Calculated properties

- tetragonal Ni3Ta2 [P4/nmm, tetragonal]: DFT (PBEsol) cell volume V (Z = 2) 132.9 Å³
- trigonal Ag4CoCu5 [P3m1, trigonal]: DFT (PBEsol) cell volume V (Z = 1) 136.2 Å³
- monoclinic AlAs2FeO6 [C2/m, monoclinic]: DFT (PBEsol) cell volume V 214.3 Å³, number of atoms in the cell 20
- cubic Bi4O12Ru3 [I-43d, cubic]: r2SCAN meta-GGA cell volume V (76 atoms) 1205 Å³, volume per atom 15.86 Å³